- C2/m NbAs2(001)/Pmc21 AlGaN2(010) [wurtzite (10-10)] interface: r2SCAN+rVV10 (remark: this method failed a lab check: work of separation) work of interfacial separation 2.14 J m-2
- KBiSSe (space group R3m), R3m order with 50% unlike pairs: r2SCAN average volume per atom 28.9 Å³/atom